First-principles data

r2SCAN+rVV10 with HSE06 band edges predicts that Va_H in C22H8F8 (space group P-1) (Wyck. 2i, x/a = 0.52, y/b = 0.44, z/c = 0.86) has a number of singly occupied orbitals in the 0 charge state of 1 and a number of singly occupied orbitals in the -1 charge state of 0.00.

r2SCAN gives Ba1 Nb2 O6 Sr1 (space group P4/mmm) a reflectance dip wavelength of 520 nm and a reflectance at the local minimum of the reflection spectrum of 0.0 %.

EAM (force field) predicts that Co1 Ni1 Zr4 (space group I422) (remark: without LO-TO splitting) has a top zone-centre optical mode of 265 1/cm.

r2SCAN predicts that Ga1 Na3 O12 S3 (space group R-3) has an electron effective mass m* of 0.68 m₀.

rVV10 predicts that VZnBr4 (space group C2/m) (remark: not the ground state) has an electron effective mass m* of 0.32 m₀.

r2SCAN gives the Fe1 Mn3 P4 (011) surface (space group Pm) a surface energy per unit area of 1.4 J m-2.

r2SCAN predicts that a self-trapped hole in Hf1 O8 Zr3 (space group P1) has a trapping energy of 0.47 eV, a height of the level above the top of the valence band of 1.48 eV and a structural distortion energy ΔE_dist of 1.01 eV.

r2SCAN predicts that Ga4 La3 Rh4 (space group I-43m) has a reflectivity at 450 nm of 50 %, a reflectivity at 550 nm of 49 %, a reflectivity at 633 nm of 45 % and a reflectivity at 650 nm of 46 %.